DFT results

compound, space group, functional, result
AgCuMgSiS4, I-4, GGA-PBEsol, conventional cell volume (Z = 2) 313.5 Å³; volume per atom 19.59 Å³
Sn₄Ge₃Si₅, "Cm, No. 8", MS2, conventional cell volume (Z = 2) 639.2 Å³
magnesium metagermanate ilmenite, -, r²SCAN, conventional cell volume (hexagonal axes) 290.7 Å³; number of atoms in the cell 30
NbSe3, P21/m, r²SCAN+rVV10, conventional cell volume (16 atoms) 349.8 Å³
MgTaN₂, "I4₁/amd, No. 141", GGA-PBEsol, conventional cell volume (16 atoms) 161.2 Å³
LiScS₂, "P-3m1, No. 164", r²SCAN, conventional cell volume 72.11 Å³; number of atoms in the cell 4
C₅H₃At₂N, "Fmm2, No. 42", HSE06+D3(BJ), conventional cell volume (44 atoms) 712.3 Å³
Ti2Ni3Si, P63/mmc, r²SCAN, conventional cell volume (12 atoms) 148.4 Å³
Ba₃Hf₃As₅P, "Cm, No. 8", GGA-PBEsol, conventional cell volume (Z = 2) 604.9 Å³; volume per atom 25.21 Å³
Ti₅C₆, "Cmmm, No. 65", r²SCAN, conventional cell volume 222.5 Å³; number of formula units Z 2; volume per atom 10.11 Å³
Ba2PbO4, Pbam, RPBE, conventional cell volume 272.4 Å³; number of formula units Z 2
Gd₂Ni₂Pb, "Cmmm, No. 65", r²SCAN, conventional cell volume 212.0 Å³; number of formula units Z 2; volume per atom 21.20 Å³